Mg2GeSiN4 [Pmn2_1, No. 31], Ge vacancy (VGe), Δμ at the growth limit of lowest defect ΔHf by r2SCAN with HSE06 band edges => defect formation energy ΔHD,q (q = -3, EF = EV) 14.60 eV, defect formation energy ΔHD,q (q = -4, EF = EV) 18.14 eV
RbZr2P3O12 [R-3c, No. 167], C substitutional on O (CO), Wyckoff site 36f, x = 0.05, y = 0.21, z = 0.2, optimal growth conditions for forming this defect by r2SCAN with HSE06 band edges (remark: further charges may be stable) => defect formation energy ΔHD,q (q = -2, EF = EV) 13.15 eV
chalcopyrite ZnSiAs2 [I-42d, No. 122], Zn-on-Si antisite (ZnSi), Δμ at the growth limit of lowest defect ΔHf by r2SCAN with HSE06 band edges => defect formation energy ΔHD,q (q = 0, EF = EV) 1.25 eV, defect formation energy ΔHD,q (q = -1, EF = EV) 1.38 eV, defect formation energy ΔHD,q (q = -2, EF = EV) 1.82 eV
ZnCaSrP2 [Cmc2_1, No. 36], Sr-on-Ca antisite (SrCa), Δμ at the growth limit of lowest defect ΔHf by r2SCAN with HSE06 band edges => defect formation energy ΔHD,q (q = 0, EF = EV) -0.07 eV